Calculated properties

- GdIr2 intermetallic (Fd-3m): r²SCAN0 magnetization M 2.38 μB per atom; vs experiment: saturation moment per atom = 2.28 μB (cubic Laves)
- ZrBe3 intermetallic (Pmmn): r2SCAN magnetization M 0.00 μB per atom
- TiCoGa2 (Cmcm): r2SCAN magnetization M 0.00 μB per atom
- La3Sc7Ir4 intermetallic (C2/m): r2SCAN magnetization M 0.00 μB per atom
- Mn3FeNi4 intermetallic (P2/m): GAM magnetization M 2.13 μB per atom
- Ru2NiPtO8 (Immm): HSE06 magnetization M 0.17 μB per atom
- vanadium rhenium nitride (VRe4N3) (P6_3/mmc): r2SCAN magnetization M 0.00 μB per atom
- BaB3N3F2 (P-1): r²SCAN+rVV10 magnetization M 0.00 μB per atom